Th$_2$AlH$_4$ [I4/mcm], (101) face, outermost layer half a layer of H, subsurface H / r2SCAN / work function Φ 3.0 eV
Mo3Al8 [C2/m], (113) surface / r2SCAN / work function Φ 4.4 eV
B2 YRh [Pm$\bar{3}$m], (111) face, outermost layer Rh, subsurface Y / r2SCAN / work function Φ 3.8 eV
GdAgSi [P$\bar{6}$2m], (10$\bar{1}$0) face, outermost layer half a layer of Ag, subsurface GdAgSi / r2SCAN / work function Φ 3.7 eV